Computed values

1. Sc3Ir2Cu (P4/mmm), (110) surface, 6.7 Å film: DFT (PBEsol) vacuum work function 4.0 eV
2. tetragonal Co₂Ge (dicobalt germanide) (P4/nmm, no. 129), (001) surface plane, thickness t = 11.7 Å: rev-vdW-DF2 vacuum work function 4.8 eV
3. tetragonal Ti₆CN₂ (P4₂/mnm, no. 136), (110) surface plane: DFT (r2SCAN) vacuum work function 3.5 eV
4. orthorhombic ZrTi₂N₄ (Cmcm, no. 63), (130) surface plane, ZrN termination above 2 N: DFT (r2SCAN) vacuum work function 4.2 eV
5. tetragonal MgNi₂Ga (P4/mmm, no. 123), (110) surface plane, thickness t = 6.2 Å: DFT-LDA vacuum work function 4.5 eV
6. monoclinic NiPd₃Si₄ (P2₁/m, no. 11), (100) surface plane, a half-occupied layer of Si termination above Si and 4 Pd: DFT (r2SCAN) vacuum work function 4.8 eV
7. trigonal Fe₂Co (P3̄m1, no. 164), (011̄3) surface plane: DFT (r2SCAN) vacuum work function 4.9 eV
8. tetragonal Ta₅W₄Pd (P4/mmm, no. 123), (110) surface plane, thickness t = 9.1 Å: SG4 vacuum work function 4.7 eV
9. rhombohedral Co₆Ni₉Ga (R3̄m, no. 166), (0001) surface plane: DFT (r2SCAN) vacuum work function 4.9 eV
10. HfNb2Cu (P4/nmm), (001) surface: DFT (r2SCAN) vacuum work function 4.5 eV
11. hexagonal MgSc₂B₆ (P6/mmm, no. 191), (101̄0) surface plane, thickness t = 9.3 Å: HSEsol vacuum work function 3.9 eV
12. Mg2Ir5SiB2 (P4/mbm), (210) surface, ending in Mg over Mg2Ir3Si: DFT (r2SCAN) vacuum work function 4.3 eV
13. hexagonal Laves phase WBe₂, (101̄0) surface plane, a half-occupied layer of Be termination above W₂Be: DFT (r2SCAN) vacuum work function 4.4 eV
14. orthorhombic Mn₂FeGa₃ (Cmce, no. 64), (110) surface plane: DFT (r2SCAN) vacuum work function 4.4 eV
15. tetragonal Fe₄Ni₅ (I4/mmm, no. 139), (100) surface plane, thickness t = 7.5 Å: hybrid DFT (HSE06) vacuum work function 4.2 eV
16. tetragonal NiGa₅ (I4/mcm, no. 140), (001) surface plane, Ga termination above 2 Ga: DFT (r2SCAN) vacuum work function 4.9 eV
17. orthorhombic Au₂Al (Pnma, no. 62), (001) surface plane, thickness t = 4.4 Å: hybrid DFT (HSE06) vacuum work function 4.6 eV
18. orthorhombic Zr₃Ni (Pnma, no. 62), (121) surface plane, non-spin-polarized: DFT (r2SCAN) vacuum work function 3.3 eV
19. NiAs-type RhBi (P63/mmc), (10-10) surface, ending in Bi over 2 Rh: DFT (r2SCAN) vacuum work function 4.4 eV
20. orthorhombic Sc₂NbB₅ (Cmcm, no. 63), (111) surface plane: DFT (r2SCAN) vacuum work function 3.8 eV
21. orthorhombic HfTi₂Mn (Immm, no. 71), (011) surface plane, Hf termination above Ti: DFT (r2SCAN) vacuum work function 3.5 eV
22. ScAu3 (I4/mmm), (101) surface: DFT (r2SCAN) vacuum work function 4.8 eV
23. orthorhombic ZrNb₂VN₄ (Imm2, no. 44), (100) surface plane, thickness t = 5.9 Å: hybrid DFT (HSE06) vacuum work function 3.6 eV
24. cubic La₃YO (Pm3̄m, no. 221), (111) surface plane: r2SCAN+rVV10 vacuum work function 3.4 eV
25. B2 ScAl (Pm3̄m, no. 221), (210) surface plane: DFT (r2SCAN) vacuum work function 3.7 eV
26. orthorhombic Co₃Pt₅ (Cmmm, no. 65), (110) surface plane, 2 Pt termination above CoPt: DFT (r2SCAN) vacuum work function 5.0 eV
27. tetragonal KNi₂S₂ (I4/mmm, no. 139), (103) surface plane: DFT (r2SCAN) vacuum work function 3.9 eV
28. hexagonal Th₂NiP₂ (P6₃/mmc, no. 194), (101̄0) surface plane, non-spin-polarized: DFT (r2SCAN) vacuum work function 3.5 eV
29. cubic MgNi₃B (Pm3̄m, no. 221), (310) surface plane: r2SCAN+rVV10 vacuum work function 4.6 eV
30. L12 Fe3Pt (Pm-3m), (111) surface: DFT (r2SCAN) vacuum work function 4.9 eV
31. orthorhombic TiMo₆ (Fmmm, no. 69), (100) surface plane, thickness t = 6.3 Å: DFT (PBEsol) vacuum work function 3.9 eV
32. Sc₃Ru₂Co, (110)-oriented slab, ~9 Å thick ({110} of the parent cubic lattice): hybrid DFT (HSE06) vacuum work function 3.9 eV